Fe2IrO6 (space group P-31m) was studied in r2SCAN+U, where its D_calc equals 7.29 g/cm³, its formation energy with respect to competing phases equals 72 meV/atom and its electronic density of states at the Fermi level N(E_F) equals 0.25 per eV per atom. Within r2SCAN+D4, TiNbBi2 (space group P4mm) is found to have a D_calc of 9.37 g/cm³, a formation energy with respect to competing phases of -7 meV/atom and an electronic density of states at the Fermi level N(E_F) of 0.35 per eV per atom. Mg2PtAs (space group P63/mmc) was studied in r²SCAN, where its D_calc equals 7.36 g/cm³, its formation energy with respect to competing phases equals 321 meV/atom, its cohesive energy per atom equals 3.50 eV per atom and its electronic density of states at the Fermi level N(E_F) equals 0.42 per eV per atom. Within r²SCAN, ReB3 (space group P-6m2) is found to have a D_calc of 10.81 g/cm³, a formation energy with respect to competing phases of 28 meV/atom, a cohesive energy per atom of 6.84 eV per atom and an electronic density of states at the Fermi level N(E_F) of 0.15 per eV per atom. Within r²SCAN, Sc2Pd3PtGa2 (space group Pmc21, No. 26) is found to have a D_calc of 9.08 g/cm³, a formation energy with respect to competing phases of 25 meV/atom, a cohesive energy per atom of 4.90 eV per atom and an electronic density of states at the Fermi level N(E_F) of 0.63 per eV per atom. Within r2SCAN+rVV10, PaRu2In (space group Fm-3m, No. 225) is found to have a D_calc of 12.47 g/cm³, a formation energy with respect to competing phases of 79 meV/atom, a cohesive energy per atom of 6.09 eV per atom and an electronic density of states at the Fermi level N(E_F) of 0.31 per eV per atom. Within r2SCAN+rVV10, Ge2(BF4)F3 (space group Pnma) is found to have a D_calc of 3.57 g/cm³. Within r²SCAN, LaTiO3 (space group P3m1) is found to have a D_calc of 5.888 g/cm³, an avg. NN distance r_NN of 2.170 angstrom, a unit-cell edge length a of 3.643 angstrom, a c of 5.759 angstrom and an average Ti-site bond length (4 nearest neighbors) of 2.078 angstrom. Within r²SCAN, Hf5TaC4 (space group C2/m) is found to have a D_calc of 12.90 g/cm³, a formation energy with respect to competing phases of 102 meV/atom, a cohesive energy per atom of 7.84 eV per atom and an electronic density of states at the Fermi level N(E_F) of 0.50 per eV per atom. NaRaH3 (space group Imma) was studied in r²SCAN, where its D_calc equals 5.08 g/cm³, its formation energy with respect to competing phases equals -1 meV/atom and its cohesive energy per atom equals 2.35 eV per atom. Within r2SCAN+rVV10, ZrCO4 (space group P-1) is found to have a D_calc of 3.68 g/cm³, a formation energy with respect to competing phases of 44 meV/atom and a cohesive energy per atom of 6.73 eV per atom. Fe70W6B24 amorphous alloy was studied in r²SCAN (remark: a learned potential made the glass), where its material density equals 8.313 g/cm³, its average coordination number Z equals 12.09, its average bond distance equals 2.467 angstrom and its formation energy per atom (E_form) equals 0.030 eV per atom. beta-tin(II) tungstate was studied in r²SCAN, where its D_calc equals 6.10 g/cm³ and its cohesive energy per atom equals 5.76 eV per atom. Within r2SCAN+D3(BJ), TiZr2S3Se3 (space group P3m1, No. 156) is found to have a D_calc of 4.533 g/cm³, an avg. NN distance r_NN of 2.559 angstrom, a unit-cell edge length a of 3.652 angstrom, a c of 17.87 angstrom and an average Zr-site bond length (6 nearest neighbors) of 2.610 angstrom. Ba3Pb2O3 (space group I4/mmm) was studied in r2SCAN+rVV10, where its D_calc equals 7.64 g/cm³, its formation energy with respect to competing phases equals 109 meV/atom, its cohesive energy per atom equals 4.69 eV per atom and its electronic density of states at the Fermi level N(E_F) equals 0.24 per eV per atom. Within r2SCAN+rVV10, amorphous As27Ge22Te51 (remark: a learned potential made the glass) is found to have a material density of 5.32 g/cm³. Within r2SCAN+rVV10, amorphous Ge25Si22Se53 (remark: a learned potential made the glass) is found to have a material density of 4.009 g/cm³, an elastic modulus of 26.435 GPa, an average coordination number Z of 2.910, an average bond distance of 2.397 angstrom and a formation energy per atom (E_form) of -0.220 eV per atom. In the lab, WS2 (R3m) shows a density of 7.73 g/cm³ (3R). Within r2SCAN+D4, 3R-WS2 (space group R3m) is found to have a D_calc of 7.53 g/cm³ and a formation energy with respect to competing phases of -920 meV/atom. a-(SiO2)0.834(Sc2O3)0.07(TiO2)0.096 was studied in a learned potential, where its mass density ρ_m equals 2.384 g/cm³, its atomic number density equals 66.862 atoms/nm³ and its average cation coordination number equals 4.192. HfTi2Zn2Al2 (space group Cm, No. 8) (Cm ordered phase, 50% dissimilar pairs) was studied in r²SCAN, where its D_calc equals 6.695 g/cm³, its avg. NN distance r_NN equals 2.650 angstrom, its unit-cell edge length a equals 8.359 angstrom, its b lattice parameter equals 5.808 angstrom, its c equals 9.608 angstrom and its conventional unit cell angle β equals 102.6 °. Within r2SCAN+rVV10, NF3·3HF (space group P1, No. 1) is found to have a D_calc of 2.03 g/cm³, a formation energy with respect to competing phases of 28 meV/atom and a cohesive energy per atom of 2.92 eV per atom. In experiments on SnS2 (P-3m1), the density is 4.5 g/cm³ (berndtite, synthetic). Within r2SCAN+D4, 1T-stannic sulfide is found to have a D_calc of 4.35 g/cm³ and a formation energy with respect to competing phases of -83 meV/atom. CuCoScF7 (space group Cmc21) was studied in r2SCAN+U, where its D_calc equals 3.50 g/cm³ and its formation energy with respect to competing phases equals 105 meV/atom. Within r²SCAN, CaVCrB6 (space group Imm2, No. 44) is found to have a D_calc of 4.086 g/cm³, an avg. NN distance r_NN of 1.959 angstrom, a unit-cell edge length a of 3.053 angstrom, a b lattice parameter of 6.686 angstrom, a c of 8.277 angstrom and an average distance from Cr to its 10 nearest neighbors of 2.181 angstrom. Y2Co12P7 (space group P-6, No. 174) was studied in r²SCAN, where its D_calc equals 7.34 g/cm³. TaIrSi (space group F-43m) (-1.5% biaxial strain in the (001) plane) was studied in r²SCAN, where its D_calc equals 13.00 g/cm³, its avg. NN distance r_NN equals 2.554 angstrom, its shortest Ta–neighbor distance in the first coordination shell equals 2.554 angstrom, its distance from Ta to its farthest first-shell neighbor equals 2.554 angstrom and its out-of-plane strain normal to (001) equals 1.764 %. Within HSE, LiMg14InSeS15 (space group P2/m, No. 10) is found to have a D_calc of 2.97 g/cm³. FeNbTe2 (space group Pmna, No. 53) was studied in GGA-PBEsol, where its D_calc equals 7.53 g/cm³, its formation energy with respect to competing phases equals 25 meV/atom and its electronic density of states at the Fermi level N(E_F) equals 0.65 per eV per atom. Na4LiRuO4 (space group C2) was studied in HSE, where its D_calc equals 3.244 g/cm³, its avg. NN distance r_NN equals 2.079 angstrom, its unit-cell edge length a equals 5.306 angstrom, its b lattice parameter equals 10.01 angstrom, its c equals 5.363 angstrom and its conventional unit cell angle β equals 108.4 °. Within r²SCAN, CePt5 (space group P6/mmm, No. 191) is found to have a D_calc of 16.7 g/cm³. Within r2SCAN+rVV10, Cu4WSe5 (space group P-421m, No. 113) is found to have a D_calc of 6.61 g/cm³, a formation energy with respect to competing phases of 55 meV/atom, a cohesive energy per atom of 4.10 eV per atom and an electronic density of states at the Fermi level N(E_F) of 0.44 per eV per atom. SbSe2 (space group P-3m1, No. 164) (non-spin-polarized) was studied in r2SCAN+rVV10, where its D_calc equals 5.83 g/cm³, its cohesive energy per atom equals 2.92 eV per atom and its electronic density of states at the Fermi level N(E_F) equals 0.523 per eV per atom.